Calculated properties

r2SCAN+U run on monoclinic Sr2FeUO6 (P21/c) finished: volume of the unit cell = 281.0 Å³, number of formula units Z = 2
DFT (PBE) run on tetragonal LiHg2Si2 (P4/mbm) finished: unit cell volume = 199.4 Å³, number of formula units Z = 2, volume per atom = 19.94 Å³
r2SCAN meta-GGA run on orthorhombic Li5AlS4 (Pmmn) finished: volume of the unit cell = 358.0 Å³, number of formula units Z = 2
r2SCAN meta-GGA run on SrTe (P63/mmc) finished: unit cell volume (4 atoms) = 152.6 Å³
DFT (PBEsol) run on monoclinic KBr2 (C2/m) finished: unit cell volume (Z = 4) = 487.3 Å³, volume per atom = 40.61 Å³
PET-OMat-S (machine-learned potential) run on orthorhombic KNa2P (Pmmn) finished: volume of the unit cell = 230.1 Å³, number of formula units Z = 2
DFT (PBEsol) run on hexagonal ordered Zr0.25Ti0.75B2 (P6/mmm) finished: unit cell volume (12 atoms) = 106.1 Å³
r2SCAN meta-GGA run on monoclinic Pb2ScOsO6 (C2/m) finished: conventional cell volume (20 atoms) = 260.0 Å³
r2SCAN meta-GGA run on tetragonal Eu3V2O7 (I4/mmm) finished: volume of the unit cell = 292.8 Å³, number of atoms in the cell = 24
r2SCAN+U+rVV10 run on orthorhombic TiI2Cl (Cmcm) finished: unit cell volume (16 atoms) = 532.5 Å³
DFT (PBEsol) run on rhombohedral Bi (R-3m) finished: volume of the conventional unit cell (hexagonal axes) = 206.5 Å³, number of atoms in the cell = 6, volume per atom = 34.42 Å³
SevenNet-l3i5 (machine-learned potential) run on La2MoWN6 (Pm) (remark: doubtful) finished: unit cell volume = 135.7 Å³, number of atoms in the cell = 10
SevenNet-0 (machine-learned potential) run on orthorhombic Sn3Hf3C4Ge2 (Pmm2) (remark: doubtful: it relaxed to a cell whose proportions differ from the given one's by over 8%) finished: cell volume (Z = 1) = 234.8 Å³
DFT (PBE) run on tetragonal Ti4Ir5Ni (P4/mmm) finished: unit cell volume (10 atoms) = 146.9 Å³, volume per atom = 14.69 Å³
MACE-MPA-0 (machine-learned potential) run on CrB-type YGe finished: volume of the conventional unit cell (Z = 4) = 184.2 Å³
AM05 run on cubic MnS2 (Pa-3) finished: volume of the conventional unit cell = 161.4 Å³, number of formula units Z = 4
r2SCAN meta-GGA run on hcp Cd (P63/mmc) finished: cell volume (2 atoms) = 44.30 Å³
RPBE run on orthorhombic IrMnO4 (Cmmm) (remark: not the ground state) finished: cell volume V = 125.9 Å³, number of formula units Z = 2
PET-OMat-S+D3(BJ) (machine-learned potential) run on trigonal Be2HgZnSe4 (P3m1) finished: unit-cell volume = 168.2 Å³, number of atoms in the cell = 8
PET-MAD-S 1.6+D3(BJ) (machine-learned potential) run on α-As2Te3 (C2/m) finished: volume of the conventional unit cell = 585.5 Å³, number of atoms in the cell = 20
r2SCAN meta-GGA run on triclinic K4UO5 (P-1) finished: unit cell volume = 359.0 Å³, number of formula units Z = 2
DFT (PBEsol) run on monoclinic Sb4Se3Te3 (C2/m) finished: unit cell volume = 587.4 Å³, number of formula units Z = 2
MACE-MPA-0 (machine-learned potential) run on orthorhombic YTaN2O (Ima2) finished: volume of the conventional unit cell (20 atoms) = 254.5 Å³
r2SCAN meta-GGA run on β-In2Se3 finished: unit cell volume (hexagonal axes) = 397.7 Å³, number of atoms in the cell = 15, volume per atom = 26.51 Å³